At the r2SCAN+rVV10 with HSE06 band edges level, the P4/nmm TmOI(001)/Fm3̄m Na₂O(111) heterointerface (remark: 4f levels left out) shows a valence offset (film less substrate) of -2.54 eV and a conduction offset (film less substrate) of -2.12 eV.